| crystal | symmetry | method | remark | result |
|---|---|---|---|---|
| rhombohedral HgPb<sub>4</sub> | No. 166 | DFT-PBEsol | - | room-temperature resistivity 21.5 micro-ohm cm |
| monoclinic ClEuHfO<sub>3</sub> | No. 12 | DFT-r2SCAN | - | electron mass parallel to the b-axis 3.6 m₀; electron mass 13° off the a-axis 14 m₀; effective mass of electrons at an angle of 13° to the normal of the ab plane 28 m₀ |
| rhombohedral FeLa<sub>2</sub>NiO<sub>6</sub> | No. 148 | DFT-r2SCAN | doubtful: the run may have ended in a false, metastable or unconverged electronic or spin state | R(589 nm) 34.02 %; 589 nm refractive index 2.547; absorption index k at 589 nm 1.691; 193 nm refractive index 2.391; absorption index k at 193 nm 1.116 |
| Ga<sub>0.75</sub>In<sub>0.25</sub>As/InP heterojunction grown on InP(110) | - | HSE06 + spin-orbit coupling | - | CBO (second layer relative to the first layer) 0.329 eV; VBO (first layer relative to the second layer) 0.523 eV; calculated E<sub>g</sub>(first layer) 0.532 eV; calculated E<sub>g</sub>(second layer) 1.384 eV |